{"compound": "CrF₆Na", "space_group": "Pnma", "system": "(001) surface plane, top layer F, then 2 F and Cr", "method": "r²SCAN+U", "site-projected magnetic moment of the outermost Cr atoms [μ_B]": 0.84}